Calculated properties

Calculations on triclinic C$_{6}$N$_{3}$S$_{2}$F$_{8}$ in P$\bar{1}$ with DFT (r2SCAN) yield a r2SCAN E$_{g}$ w/o SOC of 0.94 eV.